Simulation summary

Compound	Symmetry	Functional	Modulus of rigidity [GPa]	Young's modulus (Y) [GPa]	Poisson ratio	Calculated density [g/cc]	Bulk modulus [GPa]	Ranganathan–Ostoja-Starzewski anisotropy index
MgSn3Se4	R-3m	r²SCAN+rVV10	30.7	78.3	0.28	5.69	58.3	1.0